Calculated properties

Sn₂NbTe₂ (space group No. 139) by HSE06+D3(BJ) -> E_form -0.11 eV atom⁻¹
β-Li₅AlO₄ by r²SCAN -> minimum aluminum–oxygen bond distance d_min 1.76 Å, minimum lithium–oxygen bond distance d_min 1.92 Å